r2SCAN+rVV10 run on CsSnSe3 (#2) finished: mean phonon frequency (Cs) = 53 cm-1, mean phonon frequency (Sn) = 138 cm-1, mean phonon frequency (Se) = 128 cm-1
r2SCAN meta-GGA run on HfZrCo (Ima2) finished: shear modulus = 35.2 GPa, Young's modulus = 96.3 GPa, Poisson ratio = 0.37, density = 9.95 g/cm³, hydrostatic bulk modulus = 119 GPa, universal anisotropy index = 1.9
r2SCAN meta-GGA run on SrNiGe3 (#107), dilute limit of Sb doping (remark: it replaces Ge) finished: heat of solution at saturation = 0.73 eV, change of volume = 10.5 Å³ per solute atom
PET-OMat-S (machine-learned potential) run on ordered Cr2As0.5P0.5 (#129), (2+2) SL (remark: not the ground state) finished: formation energy = 0.06 eV/atom
r2SCAN+rVV10 run on Fr2KInAs2 (#72) finished: energy above hull = 0.0 meV/atom, density = 5.64 g/cm³, formation energy with spin-orbit coupling = -0.628 eV/atom
r2SCAN+rVV10 run on Tl2CeNp2Se6 (#12) finished: sizes of spin moments (with spin-orbit coupling, Ce) = 0.81 μB, sizes of spin moments (with spin-orbit coupling, Np) = 3.33 μB, net spin moment (with spin-orbit coupling) = 7.73 μB per formula unit
r2SCAN meta-GGA run on BeAu2SiTe4 (#82) (remark: doubtful) finished: electron effective mass = 0.07 m_e
HSE06 hybrid DFT run on LiMnBO3 (#174) finished: sizes of the largest moments within atomic spheres (Mn) = 4.15 μB
r2SCAN with hybrid band edges run on amorphous La0.7Zn0.3O1.16N0.13 on top of GaN (remark: a learned potential made the glass) finished: hole barrier = -0.509 eV
r2SCAN + SOC run on Ti6CoRh (#139) finished: orbital moments (spins along c, Co) = 0.040 μB, orbital moments (spins along a, Co) = 0.042 μB
DFT-LDA run on SnGe (P-4m2), Sb substituting for Sn (site 1 of 2), 1 in 16 (remark: doubtful) finished: substitution energy = 0.32 eV
r2SCAN meta-GGA run on LaRh3Bi2 (#11) finished: plasma frequency = 3.56 eV, rms Fermi velocity = 4.28 ×10⁵ m/s, resistivity times mean free path = 17.6 ×10⁻¹⁶ Ω m², lowest plasma frequency = 2.34 eV, highest plasma frequency = 4.15 eV, resistivity times mean free path along best axis = 12.9 ×10⁻¹⁶ Ω m²
Boltzmann equation in r2SCAN run on PtGe2O6 (#136), temperature: 300 finished: mean lattice thermal conductivity at 300 K by the Boltzmann equation in r2SCAN = 35.88 W/(m K), lattice thermal conductivity in its worst direction at 300 K by the Boltzmann equation in r2SCAN = 31.73 W/(m K), ratio of the best direction's lattice thermal conductivity to the worst's at 300 K by the Boltzmann equation in r2SCAN = 1.39, mean width of the phonons, as a share of their frequency, at 300 K by the Boltzmann equation in r2SCAN = 0.69 %, share of the lattice thermal conductivity that is tunnelling between modes at 300 K by the Boltzmann equation in r2SCAN = 1.20 %
PBEsol + SOC run on Y3NiPt2Zn3 (#189) finished: superconducting gap = 0.23 meV, gap spread = 17 %, London penetration depth = 69 nm, coherence length = 200 nm, Sommerfeld coefficient with phonon enhancement = 26 mJ/(K² mol of formula units), states of both spins at Fermi level = 0.79 per eV per atom
r2SCAN meta-GGA run on LaRhSi2 (#11) finished: interband ε2 (0.5 eV) = 46, interband ε2 (0.75 eV) = 32, interband ε2 (1 eV) = 26, interband ε2 (1.25 eV) = 21, interband ε2 (1.5 eV) = 19, interband ε2 (2 eV) = 16
r2SCAN meta-GGA run on V2Fe (#164) finished: lattice constant a = 4.076 Å, lattice constant c = 4.980 Å, density = 7.311 g/cm³, mean distance to the nearest neighbour = 2.469 Å